Computed values

We ran r²SCAN on PbTaNbV2O11 [R3m] and found that its unit cell volume (hexagonal axes, Z = 3) is 731.0 Å³.